Q: What does r2SCAN give for B3RhV in Cmcm?
A: The 400–700 nm absorption cross section per volume of a sphere in water in the small-particle limit is 12 μm²/μm³ and the 700–1350 nm absorption cross section per volume of a sphere in water in the small-particle limit is 4.6 μm²/μm³.